Computed values

When ordered Rb₀.₅Na₀.₅PbCl₃ [P4/mmm, tetragonal] is calculated with SevenNet-l3i5 (machine-learned potential), the conventional cell volume (10 atoms) is 368.1 Å³. We ran DFT (PBEsol) on Pd₅Ge [C2/m, monoclinic] and found that its conventional cell volume is 174.8 Å³ and its number of formula units Z is 2. When LaErS₃ [Pnma, orthorhombic] is calculated with r2SCAN meta-GGA, the unit cell volume is 1418 Å³ and the number of formula units Z is 12. We ran TM on Ti₂IrAl₅ [C222, orthorhombic] and found that its unit cell volume is 240.4 Å³, its number of atoms in the cell is 16 and its volume per atom is 15.02 Å³. We ran r2SCAN+rVV10 on Mg₃WP₄ [P1̄, triclinic] and found that its unit cell volume (Z = 8) is 1222 Å³. We ran HSE06 hybrid DFT on Sn4PbTe5 [I4] and found that its unit cell volume (20 atoms) is 652.8 Å³. When SnC₃ [P4̄m2, tetragonal] is calculated with PET-OMat-S (machine-learned potential), the cell volume V (Z = 1) is 41.57 Å³. When RhAl (rhodium aluminide) [P6̄m2, hexagonal] is calculated with DFT (PBEsol), the volume of the conventional unit cell (Z = 1) is 27.70 Å³.